Sc2GaC (P63/mmc) by r²SCAN -> carbon 2p band centre (filled states only, Fermi level at zero) -1.71 eV
Y5SbSe5 (C2/m, #12) by r2SCAN+rVV10 -> selenium 4p band centre (filled states only, Fermi level at zero) -4.30 eV
Ba2AgZrSe5 (Cmc2_1, #36) by r2SCAN+rVV10 -> selenium 4p band centre (filled states only, Fermi level at zero) -2.09 eV
La2AgC (Cmcm, #63) by r²SCAN -> carbon 2p band centre (filled states only, Fermi level at zero) -1.61 eV
BiScS2 (P3m1) by r2SCAN+rVV10 -> sulfur 3p band centre (filled states only, Fermi level at zero) -3.46 eV
Y8Si3PTe4 (R-3m, #166) by r2SCAN+rVV10 -> tellurium 5s band centre (filled states only, Fermi level at zero) -12.06 eV, Te 5p electron count per atom (filled states) 4.6, tellurium 5p band centre (filled states only, Fermi level at zero) -3.69 eV
YbRh6As4 (P-6m2, #187) by r²SCAN -> arsenic 4s band centre (filled states only, Fermi level at zero) -12.53 eV, As 4p electron count per atom (filled states) 3.3, arsenic 4p band centre (filled states only, Fermi level at zero) -5.09 eV
K3Ce3MnS8 (R-3m) by r2SCAN+rVV10 -> manganese 3d band centre (filled states only, Fermi level at zero) -2.78 eV, S 3p electron count per atom (filled states) 4.8, sulfur 3p band centre (filled states only, Fermi level at zero) -2.45 eV